Computed values

- Rb2CO3 (P21/c): r2SCAN elastic stiffness constant C$_{11}$ 64.1 GPa, elastic stiffness constant C$_{12}$ 19.5 GPa, elastic stiffness constant C$_{13}$ 18.7 GPa, elastic stiffness constant C$_{22}$ 46.0 GPa, elastic stiffness constant C$_{23}$ 22.7 GPa, elastic stiffness constant C$_{33}$ 20.6 GPa
- SrIr2GaSi (P4/nmm): r²SCAN, intrinsic part, bands filled at 300 K collinear spin Hall conductivity from r2SCAN with spins parallel to the spin current 86 ħ/e S/cm, spin Hall conductivity (r2SCAN) 514 ħ/e S/cm
- Rb$_2$TbScTe$_4$ (P2/m), F-on-Te substitution (F$_{Te}$), Wyckoff position 2m (0.24, 0, 0.7): r²SCAN+rVV10 with HSE06 band edges (remark: 4f levels left out) ε(0/+1) − E$_v$ 1.66 eV, E$_c$ − ε(0/+1) 0.05 eV
- Pb3O2Br2 (Pnma): r²SCAN+rVV10 energy above the ground-state hull 0.0 meV atom⁻¹, E$_{coh}$ per atom 3.83 eV per atom, density 7.68 g/cm3, formation energy per atom including spin-orbit coupling -1.146 eV per atom [observed: formation enthalpy -738.06 kJ/mol]